Calculations on orthorhombic Fe3 Mg1 Rh4 [Pmmm, #47] with r²SCAN yield a unscreened plasma energy of free electrons of 4.52 eV, a least unscreened plasma energy over polarisations of 4.29 eV, a sunlight absorbed by an opaque piece of 42 %, a daylight through a 10 nm film of 14 %, a width of hyperbolic range of 0.00 eV and a mean interband ε2 from 800 to 2500 nm of 21.